Simulation summary

1. CaTa2O6 (No. 62): r2SCANh volume of the conventional unit cell (Z = 4) 444.2 Å³
2. Mn2ZnC (No. 129): DFT-r2SCAN volume of the conventional unit cell 92.80 Å³, number of formula units Z 2
3. SrCuGe (No. 109): PET-OMat-S (machine-learned potential) volume of the conventional unit cell (Z = 4) 281.6 Å³
4. Ag3CuF8 (No. 21): r2SCAN+U volume of the conventional unit cell (24 atoms) 379.7 Å³, volume per atom 15.82 Å³
5. Cu3Au-type Pt3In: HISS volume of the conventional unit cell (4 atoms) 63.56 Å³, volume per atom 15.89 Å³
6. cubic PbHfO3 (Pm-3m): DFT-PBE volume of the conventional unit cell (5 atoms) 72.30 Å³, volume per atom 14.46 Å³
7. NaRhF6 (No. 119): DFT-r2SCAN volume of the conventional unit cell (16 atoms) 234.6 Å³
8. In7PAs4Sb2 (No. 160): GFN1-xTB (tight binding) volume of the conventional unit cell (hexagonal axes) 1242 Å³, number of atoms in the cell 42